First-principles data

r2SCAN with HSE06 band edges run on Ag2ZnIn2S5 (Cm), indium-on-zinc antisite defect (InZn), in the growth environment that most promotes this defect finished: formation energy with Fermi level at valence band top (charge +1) = -0.61 eV, formation energy with Fermi level at valence band top (charge 0) = 0.61 eV
r2SCAN+rVV10 with HSE06 band edges run on ordered Mg0.5Cd0.5Se (P3m1), selenium-on-cadmium antisite defect (SeCd), in the growth environment that most promotes this defect (remark: further charges may be stable) finished: formation energy with Fermi level at valence band top (charge +2) = 0.74 eV, formation energy with Fermi level at valence band top (charge +1) = 1.03 eV, formation energy with Fermi level at valence band top (charge 0) = 1.75 eV, formation energy with Fermi level at valence band top (charge -1) = 3.58 eV, formation energy with Fermi level at valence band top (charge -2) = 5.39 eV
r2SCAN with HSE06 band edges run on MgScGaO4 (Imma), fluorine-for-oxygen substitution (FO), Wyck. 8h, x/a = 0, y/b = 0.01, z/c = 0.25, allowed chemical potentials that minimize the defect's E_f (remark: further charges may be stable) finished: formation energy with Fermi level at valence band top (charge +1) = -2.66 eV, formation energy with Fermi level at valence band top (charge -1) = 6.65 eV
r2SCAN+rVV10 with HSE06 band edges run on Cu2MgSiTe3S (Cm), tellurium vacancy (VTe), Wyckoff 2a (0.63, 0, 0.2), at the chemical potential limit that most favors the defect (remark: further charges may be stable) finished: formation energy with Fermi level at valence band top (charge +2) = 2.03 eV, formation energy with Fermi level at valence band top (charge +1) = 2.28 eV, formation energy with Fermi level at valence band top (charge 0) = 2.44 eV